{"compound": "HgCd3Se4", "space_group": "P-43m", "system": "electrons", "method": "HSE06 + SOC", "Seebeck coefficient at 900 K (doping 1e+18 per cm³) [μV/K]": -333, "Seebeck coefficient at 900 K (doping 1e+19 per cm³) [μV/K]": -158}
{"compound": "apatite-type Ba2La3Si3O12F", "system": "electron transport", "method": "r²SCAN + SOC", "remark": "The electrons are so heavy that they may hop rather than move in bands, which the calculation assumes", "Seebeck coefficient at 900 K (doping 1e+18 per cm³) [μV/K]": -937, "Seebeck coefficient at 900 K (doping 1e+19 per cm³) [μV/K]": -738, "Seebeck coefficient at 900 K (doping 1e+20 per cm³) [μV/K]": -540, "Seebeck coefficient at 900 K (doping 1e+21 per cm³) [μV/K]": -341}
{"compound": "anti-Ruddlesden–Popper Ba4As2O", "system": "holes", "method": "HSE06 + SOC", "Seebeck coefficient at 900 K (doping 1e+18 per cm³) [μV/K]": 625, "Seebeck coefficient at 900 K (doping 1e+19 per cm³) [μV/K]": 435, "Seebeck coefficient at 900 K (doping 1e+20 per cm³) [μV/K]": 256, "Seebeck coefficient at 900 K (doping 1e+21 per cm³) [μV/K]": 138}
{"compound": "AgHgSBr", "space_group": "#51", "system": "electron transport", "method": "HSE06 + SOC", "Seebeck coefficient at 900 K (doping 1e+18 per cm³) [μV/K]": -490, "Seebeck coefficient at 900 K (doping 1e+19 per cm³) [μV/K]": -294, "Seebeck coefficient at 900 K (doping 1e+20 per cm³) [μV/K]": -122}
{"compound": "LiHoS2", "space_group": "#166", "system": "holes", "method": "r²SCAN + SOC", "Seebeck coefficient at 900 K (doping 1e+18 per cm³) [μV/K]": 716, "Seebeck coefficient at 900 K (doping 1e+19 per cm³) [μV/K]": 518, "Seebeck coefficient at 900 K (doping 1e+20 per cm³) [μV/K]": 322, "Seebeck coefficient at 900 K (doping 1e+21 per cm³) [μV/K]": 154}
{"compound": "sodium tetrafluoroaurate", "space_group": "#140", "system": "electron transport", "method": "r²SCAN + SOC", "Seebeck coefficient at 900 K (doping 1e+18 per cm³) [μV/K]": -840, "Seebeck coefficient at 900 K (doping 1e+19 per cm³) [μV/K]": -642, "Seebeck coefficient at 900 K (doping 1e+20 per cm³) [μV/K]": -444, "Seebeck coefficient at 900 K (doping 1e+21 per cm³) [μV/K]": -244}
{"compound": "Rb2SrP2O7", "space_group": "#15", "system": "holes", "method": "r²SCAN + SOC", "remark": "The holes are so heavy that they may hop rather than move in bands, which the calculation assumes", "Seebeck coefficient at 900 K (doping 1e+18 per cm³) [μV/K]": 826, "Seebeck coefficient at 900 K (doping 1e+19 per cm³) [μV/K]": 627, "Seebeck coefficient at 900 K (doping 1e+20 per cm³) [μV/K]": 429, "Seebeck coefficient at 900 K (doping 1e+21 per cm³) [μV/K]": 230}
{"compound": "ZnSb2O4", "space_group": "P42/mbc", "system": "holes", "method": "r²SCAN + SOC", "Seebeck coefficient at 900 K (doping 1e+18 per cm³) [μV/K]": 824, "Seebeck coefficient at 900 K (doping 1e+19 per cm³) [μV/K]": 626, "Seebeck coefficient at 900 K (doping 1e+20 per cm³) [μV/K]": 428, "Seebeck coefficient at 900 K (doping 1e+21 per cm³) [μV/K]": 230}
{"compound": "TmRh3C", "space_group": "#221", "system": "holes", "method": "HSE06", "Seebeck coefficient at 900 K (doping 1e+18 per cm³) [μV/K]": 9, "Seebeck coefficient at 900 K (doping 1e+19 per cm³) [μV/K]": 10, "Seebeck coefficient at 900 K (doping 1e+20 per cm³) [μV/K]": 16, "Seebeck coefficient at 900 K (doping 1e+21 per cm³) [μV/K]": 77}
{"compound": "GaAl3As4", "space_group": "P-43m", "system": "holes", "method": "r²SCAN + SOC", "Seebeck coefficient at 900 K (doping 1e+18 per cm³) [μV/K]": 674, "Seebeck coefficient at 900 K (doping 1e+19 per cm³) [μV/K]": 476, "Seebeck coefficient at 900 K (doping 1e+20 per cm³) [μV/K]": 285, "Seebeck coefficient at 900 K (doping 1e+21 per cm³) [μV/K]": 129}
{"compound": "strontium zinc tantalate", "space_group": "#164", "system": "electron transport", "method": "r²SCAN + SOC", "Seebeck coefficient at 900 K (doping 1e+18 per cm³) [μV/K]": -688, "Seebeck coefficient at 900 K (doping 1e+19 per cm³) [μV/K]": -491, "Seebeck coefficient at 900 K (doping 1e+20 per cm³) [μV/K]": -303, "Seebeck coefficient at 900 K (doping 1e+21 per cm³) [μV/K]": -156}
{"compound": "rock-salt potassium bromide", "space_group": "#225", "system": "electron transport", "method": "r²SCAN + SOC", "Seebeck coefficient at 900 K (doping 1e+18 per cm³) [μV/K]": -514, "Seebeck coefficient at 900 K (doping 1e+19 per cm³) [μV/K]": -318, "Seebeck coefficient at 900 K (doping 1e+20 per cm³) [μV/K]": -140}